Computed values

We ran r²SCAN, harmonic, at constant volume on Ti7MnFe16Si8 [Fm-3m] and found that its isochoric heat capacity at 298 K from r2SCAN harmonic lattice dynamics is 675 J/(mol K).

When LaNb2Al4 [I4/mmm] is calculated with r²SCAN, harmonic, at constant volume, the isochoric heat capacity at 298 K from r2SCAN harmonic lattice dynamics is 159.6 J/(mol K).

We ran r²SCAN+rVV10, harmonic, at constant volume on RbPt2Te3 [R-3m] and found that its isochoric heat capacity at 298 K from r2SCAN harmonic lattice dynamics is 145.2 J/(mol K).

We ran r²SCAN+rVV10, harmonic, at constant volume on La3RuAg [Pnma] and found that its isochoric heat capacity at 298 K from r2SCAN harmonic lattice dynamics is 123.0 J/(mol K).

We ran r²SCAN+rVV10, harmonic, at constant volume on Zr3Ag4Zn2 [Cccm] and found that its isochoric heat capacity at 298 K from r2SCAN harmonic lattice dynamics is 215.1 J/(mol K).

When Mo2BC [Cmcm] is calculated with r²SCAN, harmonic, at constant volume, the isochoric heat capacity at 298 K from r2SCAN harmonic lattice dynamics is 72.8 J/(mol K).

When SrTeO4 [Pbcn] is calculated with r²SCAN, harmonic, at constant volume, the isochoric heat capacity at 298 K from r2SCAN harmonic lattice dynamics is 112.8 J/(mol K).

When Ti4GaC2 [Cmcm] is calculated with r²SCAN, harmonic, at constant volume, the isochoric heat capacity at 298 K from r2SCAN harmonic lattice dynamics is 137.9 J/(mol K).